Simulation summary

Crystal, Symmetry, Case, Theory, Magnetic moment per atom [μ_B/atom]
MgTaCo2, P4/mmm, +1.6% isotropic strain within the (001) plane, DFT (LDA), 0.07
Ag4Mn3Te8, R-3m, -, r2SCAN+rVV10, 0.72
CeHf3O8, P-1, -, DFT-r2SCAN, 0.00
Ba4Mg3Zn2, C2/m, -, DFT-r2SCAN, 0.04
InOBr, I4/m, -, r2SCAN+rVV10, 0.00
NaMoO2, R-3m, -, DFT-r2SCAN, 0.00
LaCo2Ga3, Cmcm, -, DFT-r2SCAN, 0.00
CsPt4O8, R-3m, -, DFT-r2SCAN, 0.08
K3Np(PO4)2, P21/m, -, r2SCAN+U, 0.29
C14H12CuN2O10, P-1, -, r2SCAN+rVV10, 0.03
Na2UTaO6, P4mm, -, r2SCAN+U, 0.00
LuAlO3, P63cm, -, DFT-r2SCAN, 0.00
Sr2LaBiO6, P2_1/c, -, DFT-r2SCAN, 0.00
OsS2Br12, C2/m, -, DFT-r2SCAN, 0.13
NbFe3Ni12, P4/mmm, -, DFT-r2SCAN, 0.00
ZrFeOs2B2, Cmmm, up-up-down spin configuration, DFT-PBEsol, 0.10